Simulation summary

r2SCAN run on OsRbO₃ (#194) finished: energy above hull = 28 meV/atom, cohesive energy = 4.87 eV/atom, density = 6.43 g/cm³, formation energy with spin-orbit coupling = -1.388 eV/atom
r2SCAN run on Rh₅Hf₂P (#55) finished: plasma frequency = 0.77 eV, rms Fermi velocity = 2.49 ×10⁵ m/s, resistivity times mean free path = 250 ×10⁻¹⁶ Ω m², lowest plasma frequency = 0.61 eV, highest plasma frequency = 0.90 eV, resistivity times mean free path along best axis = 194 ×10⁻¹⁶ Ω m²
r2SCAN run on CsSbS₂O₈ (#19) finished: field gradient Vzz (Cs) = 2.32 ×10²¹ V/m², field gradient's asymmetry (Cs) = 0.78, quadrupole coupling size (Cs) = 0.192 MHz, highest NQR line (Cs) = 0.038 MHz, field gradient Vzz (Sb) = -24.4 ×10²¹ V/m², field gradient's asymmetry (Sb) = 0.11
PBEsol run on Sr₂GeO₄ (strontium orthogermanate) (#40), -3% (010) biaxial strain finished: calculated band gap = 3.15 eV
r2SCAN run on Pt₁₅Mg₄Sc (#123) finished: absorption of a small sphere in water (400 to 700 nm) = 12 μm²/μm³, absorption of a small sphere in water (700 to 1350 nm) = 4.4 μm²/μm³
r2SCAN run on TcRuLi₄O₆ (#5) finished: mean on site force constant (Li) = 55 N/m, mean on site force constant (Ru) = 497 N/m, mean on site force constant (Tc) = 488 N/m, mean on site force constant (O) = 204 N/m
r²SCAN+rVV10 and r²SCAN run on GaSiAsS (#156) finished: largest longitudinal e = 0.10 C/m², largest longitudinal d = 2.3 pC/N, largest shear d = 2.7 pC/N, size of hydrostatic d = 1.4 pC/N, largest longitudinal g = 43.5 mV m/N, largest thickness coupling k2 = 0.2 %
r2SCAN run on Sn₂Y₄N (#139) finished: interband ε2 (0.5 eV) = 33, interband ε2 (0.75 eV) = 17, interband ε2 (1 eV) = 14, interband ε2 (1.25 eV) = 12, interband ε2 (1.5 eV) = 12, interband ε2 (2 eV) = 17
r²SCAN+rVV10 with HSE06 band edges run on NbFeSb(110)/cubic ZrO₂(110) heterostructure finished: valence offset (film less substrate) = 3.18 eV, conduction offset (film less substrate) = -0.557 eV
HSE06 run on C22H34Co2N2O20 (P-1), (100) surface, ending in O (out of CO) over half a plane of H, O, CO, half a plane of H, H, C (out of CO) and C, from the bulk band edges finished: surface ionization energy = 7.30 eV
r2SCAN run on Zn₃Cr₄Ta₂C₃ (#15) finished: resistivity times mean free path along worst axis = 102 ×10⁻¹⁶ Ω m²
r2SCAN run on RhCaK₂O₄ (#10) finished: states at the Fermi level per eV per atom of its element (Ca 3d) = 0.041, states at the Fermi level per eV per atom of its element (Rh 4d) = 1.38, states at the Fermi level per eV per atom of its element (O 2p) = 0.30
r2SCAN run on ScNaS₂ (#166), 300 K finished: median speed (heat carriers along the best direction) = 2.2 km/s, median lifetime (heat carriers along the best direction) = 4.3 ps
r2SCAN run on CaP₂N₄ (#9) (remark: signs depend on the cell's orientation) finished: piezoelectric strain coefficient (d31) = -9.8 pC/N, piezoelectric strain coefficient (d32) = -2.9 pC/N, piezoelectric strain coefficient (d33) = 7.5 pC/N, piezoelectric strain coefficient (d35) = 2.9 pC/N
r2SCAN run on SnNi₂Zr₂ (#127) finished: unscreened plasma energy of free electrons = 3.69 eV, least unscreened plasma energy over polarisations = 2.44 eV, lowest plasmon = 16.18 eV, sunlight absorbed by an opaque piece = 42 %, daylight through a 10 nm film = 18 %, width of hyperbolic range = 0.13 eV
r²SCAN+U and HSE06 run on Ca2FeTaO6 (P21/c) finished: electronic permittivity = 4.52, ionic permittivity = 28.6, refractive index = 2.13, birefringence = 0.014, reflectance below the gap = 0.130, electronic polarisability = 15.1 Å³ per formula unit
r2SCAN run on CrNiPt2 (Pmmm) finished: nearest neighbours (Ni–Pt) = 2.65 Å, nearest neighbours (Cr–Pt) = 2.67 Å
r²SCAN + SOC run on TaGaSr₄O₈ (#65), electrons as charge carriers finished: Seebeck coefficient at 300 K (doping 1e+18 per cm³) = -550 μV/K, Seebeck coefficient at 300 K (doping 1e+19 per cm³) = -353 μV/K, Seebeck coefficient at 300 K (doping 1e+20 per cm³) = -170 μV/K, Seebeck coefficient at 300 K (doping 1e+21 per cm³) = -68 μV/K
r2SCAN run on Tb₃Si₂S₈I (#15) finished: energy of formation = -1.63 eV per atom
HSE06 run on BiInBa₂O₆ (#225) finished: volume = 15.0 Å³ per atom
r2SCAN run on Zn5Ga3 (Cmmm) finished: resistivity times mean free path along worst axis = 7.01 ×10⁻¹⁶ Ω m²
r²SCAN+rVV10 run on Hg₃Nb₂SO₄F₁₀ (#43) finished: energy above hull = 0.0 meV/atom, cohesive energy = 4.37 eV/atom, density = 5.73 g/cm³, formation energy with spin-orbit coupling = -2.407 eV/atom
HSE06 run on V₂SrSiO₈ (#147) finished: calculated band gap = 4.72 eV
a learned potential run on a-Al₀.₃₆Si₀.₃₆Ta₀.₂₈O₁.₉₆ finished: density = 3.891 g/cm³, number density = 68.116 atoms/nm³, mean coordination of the cations = 4.425